DFT results

r²SCAN run on In2Cu3Ca in Cmcm, #63 finished: ΔE_hull = 159 meV atom⁻¹, crystal binding energy relative to isolated atoms = 3.23 eV/atom, density of states at the Fermi energy = 0.41 per eV per atom, bare linear specific-heat coefficient γb = 5.76 mJ/(mol K²), ρ = 6.60 g/cm3
r²SCAN run on CuMnCaAs2 in I-4m2, #119 finished: ΔE_hull = 62 meV atom⁻¹, crystal binding energy relative to isolated atoms = 3.68 eV/atom, density of states at the Fermi energy = 0.21 per eV per atom, bare linear specific-heat coefficient γb = 2.45 mJ/(mol K²), ρ = 5.33 g/cm3
r²SCAN run on In2Ag2La2Ba in R-3m, #166 finished: ΔE_hull = 87 meV atom⁻¹, crystal binding energy relative to isolated atoms = 3.33 eV/atom, density of states at the Fermi energy = 0.68 per eV per atom, bare linear specific-heat coefficient γb = 11.13 mJ/(mol K²), ρ = 6.52 g/cm3
r²SCAN run on Y2AgIn2 in P4/mbm finished: ΔE_hull = 71 meV atom⁻¹, crystal binding energy relative to isolated atoms = 3.67 eV/atom, density of states at the Fermi energy = 0.65 per eV per atom, bare linear specific-heat coefficient γb = 7.60 mJ/(mol K²), ρ = 6.70 g/cm3
r²SCAN run on LaTaCo in P4/nmm finished: ΔE_hull = 106 meV atom⁻¹, crystal binding energy relative to isolated atoms = 5.57 eV/atom, density of states at the Fermi energy = 0.79 per eV per atom, bare linear specific-heat coefficient γb = 5.58 mJ/(mol K²), ρ = 10.01 g/cm3, SOC-corrected formation energy = -0.038 eV/atom
r2SCAN+rVV10 run on Bi2Au2Ca3 in Cmmm, #65 finished: ΔE_hull = 31 meV atom⁻¹, crystal binding energy relative to isolated atoms = 3.62 eV/atom, density of states at the Fermi energy = 0.30 per eV per atom, bare linear specific-heat coefficient γb = 5.04 mJ/(mol K²), ρ = 8.39 g/cm3, SOC-corrected formation energy = -0.845 eV/atom
r²SCAN run on PtMo12Si3 in Pmmm, #47 finished: ΔE_hull = 11 meV atom⁻¹, crystal binding energy relative to isolated atoms = 5.73 eV/atom, density of states at the Fermi energy = 0.45 per eV per atom, bare linear specific-heat coefficient γb = 16.8 mJ/(mol K²), ρ = 10.02 g/cm3, SOC-corrected formation energy = -0.279 eV/atom
r²SCAN run on Rh5FeV2 in Pbam, #55 finished: ΔE_hull = 25 meV atom⁻¹, crystal binding energy relative to isolated atoms = 5.51 eV/atom, density of states at the Fermi energy = 0.59 per eV per atom, bare linear specific-heat coefficient γb = 11.12 mJ/(mol K²), ρ = 10.5 g/cm3
r²SCAN run on LiSbS in P21/m, #11 finished: ΔE_hull = 22 meV atom⁻¹, crystal binding energy relative to isolated atoms = 3.19 eV/atom, density of states at the Fermi energy = 0.004 per eV per atom, bare linear specific-heat coefficient γb = 0.03 mJ/(mol K²), ρ = 3.80 g/cm3, SOC-corrected formation energy = -0.834 eV/atom
r2SCAN+rVV10 run on PaHBr2 in R3m, #160 finished: ΔE_hull = 0.0 meV atom⁻¹, crystal binding energy relative to isolated atoms = 4.32 eV/atom, density of states at the Fermi energy = 0.05 per eV per atom, bare linear specific-heat coefficient γb = 0.44 mJ/(mol K²), ρ = 7.00 g/cm3, SOC-corrected formation energy = -1.261 eV/atom
r²SCAN run on Sn4Cu4Dy3 in Immm, #71 (remark: 4f levels left out) finished: ΔE_hull = 0.0 meV atom⁻¹, density of states at the Fermi energy = 0.19 per eV per atom, bare linear specific-heat coefficient γb = 5.0 mJ/(mol K²), ρ = 9.00 g/cm3, SOC-corrected formation energy = -0.567 eV/atom
r2SCAN+rVV10 run on RhBa2 in C2/m, #12 finished: ΔE_hull = 19 meV atom⁻¹, crystal binding energy relative to isolated atoms = 3.60 eV/atom, density of states at the Fermi energy = 0.66 per eV per atom, bare linear specific-heat coefficient γb = 4.68 mJ/(mol K²), ρ = 5.43 g/cm3
r²SCAN run on SnPd14Cr in P4/mmm, #123 finished: ΔE_hull = 16 meV atom⁻¹, crystal binding energy relative to isolated atoms = 4.17 eV/atom, density of states at the Fermi energy = 1.26 per eV per atom, bare linear specific-heat coefficient γb = 47.5 mJ/(mol K²), ρ = 11.38 g/cm3, SOC-corrected formation energy = -0.163 eV/atom
r²SCAN run on Co4Fe3Ge in P4/mmm, #123 finished: ΔE_hull = 6 meV atom⁻¹, crystal binding energy relative to isolated atoms = 4.80 eV/atom, density of states at the Fermi energy = 0.24 per eV per atom, bare linear specific-heat coefficient γb = 4.56 mJ/(mol K²), ρ = 8.56 g/cm3
r2SCAN+rVV10 run on Bi3PtTe in P21/m, #11 finished: ΔE_hull = 103 meV atom⁻¹, crystal binding energy relative to isolated atoms = 3.41 eV/atom, density of states at the Fermi energy = 0.29 per eV per atom, bare linear specific-heat coefficient γb = 3.45 mJ/(mol K²), ρ = 10.86 g/cm3, SOC-corrected formation energy = -0.089 eV/atom
r²SCAN run on Rh3Bi2As in Cmc21 finished: ΔE_hull = 38 meV atom⁻¹, crystal binding energy relative to isolated atoms = 4.29 eV/atom, density of states at the Fermi energy = 0.51 per eV per atom, bare linear specific-heat coefficient γb = 7.20 mJ/(mol K²), ρ = 11.61 g/cm3, SOC-corrected formation energy = -0.287 eV/atom
r²SCAN run on Zn4AgFe in P4/mmm, #123 finished: ΔE_hull = 41 meV atom⁻¹, crystal binding energy relative to isolated atoms = 2.23 eV/atom, density of states at the Fermi energy = 0.29 per eV per atom, bare linear specific-heat coefficient γb = 4.02 mJ/(mol K²), ρ = 8.36 g/cm3
r²SCAN run on ZnCuY2As2O2 in P-4m2, #115 finished: ΔE_hull = 13 meV atom⁻¹, crystal binding energy relative to isolated atoms = 5.10 eV/atom, density of states at the Fermi energy = 0.17 per eV per atom, bare linear specific-heat coefficient γb = 3.20 mJ/(mol K²), ρ = 6.03 g/cm3
r²SCAN run on CaAu6Bi2 in P3m1 finished: ΔE_hull = 28 meV atom⁻¹, crystal binding energy relative to isolated atoms = 3.29 eV/atom, density of states at the Fermi energy = 0.29 per eV per atom, bare linear specific-heat coefficient γb = 6.21 mJ/(mol K²), ρ = 14.14 g/cm3, SOC-corrected formation energy = -0.258 eV/atom
r2SCAN+rVV10 run on ThRb2CsBr8 in P2/m, #10 finished: ΔE_hull = 37 meV atom⁻¹, crystal binding energy relative to isolated atoms = 3.57 eV/atom, density of states at the Fermi energy = 0.05 per eV per atom, bare linear specific-heat coefficient γb = 1.3 mJ/(mol K²), ρ = 4.46 g/cm3, SOC-corrected formation energy = -1.853 eV/atom
r²SCAN run on SnSc4SbN2 in P-6m2, #187 finished: ΔE_hull = 138 meV atom⁻¹, crystal binding energy relative to isolated atoms = 5.34 eV/atom, density of states at the Fermi energy = 0.52 per eV per atom, bare linear specific-heat coefficient γb = 9.84 mJ/(mol K²), ρ = 5.51 g/cm3, SOC-corrected formation energy = -1.406 eV/atom
r²SCAN run on CoHf3 in Cmcm, #63 finished: ΔE_hull = 49 meV atom⁻¹, crystal binding energy relative to isolated atoms = 6.11 eV/atom, density of states at the Fermi energy = 0.97 per eV per atom, bare linear specific-heat coefficient γb = 9.12 mJ/(mol K²), ρ = 12.87 g/cm3, SOC-corrected formation energy = -0.164 eV/atom
r²SCAN run on Cu2MgY2 in Immm, #71 finished: ΔE_hull = 35 meV atom⁻¹, crystal binding energy relative to isolated atoms = 3.74 eV/atom, density of states at the Fermi energy = 0.64 per eV per atom, bare linear specific-heat coefficient γb = 7.55 mJ/(mol K²), ρ = 5.11 g/cm3
r²SCAN run on SnHf4PN2 in P-6m2, #187 finished: ΔE_hull = 111 meV atom⁻¹, crystal binding energy relative to isolated atoms = 6.53 eV/atom, density of states at the Fermi energy = 0.27 per eV per atom, bare linear specific-heat coefficient γb = 5.04 mJ/(mol K²), ρ = 11.84 g/cm3, SOC-corrected formation energy = -1.320 eV/atom
r²SCAN run on SrSeF in Immm, #71 finished: ΔE_hull = 111 meV atom⁻¹, crystal binding energy relative to isolated atoms = 4.53 eV/atom, density of states at the Fermi energy = 0.07 per eV per atom, bare linear specific-heat coefficient γb = 0.51 mJ/(mol K²), ρ = 4.64 g/cm3
r²SCAN run on Pt9La2Sr in R-3m, #166 finished: ΔE_hull = 30 meV atom⁻¹, crystal binding energy relative to isolated atoms = 5.99 eV/atom, density of states at the Fermi energy = 0.69 per eV per atom, bare linear specific-heat coefficient γb = 19.6 mJ/(mol K²), ρ = 15.16 g/cm3, SOC-corrected formation energy = -0.898 eV/atom
r²SCAN run on Ga4CuNi2Y in R-3m, #166 finished: ΔE_hull = 102 meV atom⁻¹, crystal binding energy relative to isolated atoms = 4.00 eV/atom, density of states at the Fermi energy = 0.43 per eV per atom, bare linear specific-heat coefficient γb = 8.00 mJ/(mol K²), ρ = 7.45 g/cm3
r²SCAN run on In6Zr5Y in Immm, #71 finished: ΔE_hull = 32 meV atom⁻¹, crystal binding energy relative to isolated atoms = 4.35 eV/atom, density of states at the Fermi energy = 0.61 per eV per atom, bare linear specific-heat coefficient γb = 17.2 mJ/(mol K²), ρ = 7.56 g/cm3
r²SCAN run on YCo3 in Pmmn finished: ΔE_hull = 58 meV atom⁻¹, crystal binding energy relative to isolated atoms = 4.65 eV/atom, density of states at the Fermi energy = 0.50 per eV per atom, bare linear specific-heat coefficient γb = 4.76 mJ/(mol K²), ρ = 6.73 g/cm3
r²SCAN run on AlCrTi in Amm2, #38 finished: ΔE_hull = 136 meV atom⁻¹, crystal binding energy relative to isolated atoms = 4.08 eV/atom, density of states at the Fermi energy = 0.63 per eV per atom, bare linear specific-heat coefficient γb = 4.44 mJ/(mol K²), ρ = 4.50 g/cm3
r²SCAN run on RhAcSbO in P4/nmm, #129 finished: ΔE_hull = 0.0 meV atom⁻¹, crystal binding energy relative to isolated atoms = 5.62 eV/atom, density of states at the Fermi energy = 0.33 per eV per atom, bare linear specific-heat coefficient γb = 3.16 mJ/(mol K²), ρ = 9.00 g/cm3, SOC-corrected formation energy = -2.029 eV/atom
r²SCAN run on AgPtSr3 in Cmmm, #65 finished: ΔE_hull = 96 meV atom⁻¹, crystal binding energy relative to isolated atoms = 3.24 eV/atom, density of states at the Fermi energy = 0.28 per eV per atom, bare linear specific-heat coefficient γb = 3.25 mJ/(mol K²), ρ = 5.28 g/cm3, SOC-corrected formation energy = -0.417 eV/atom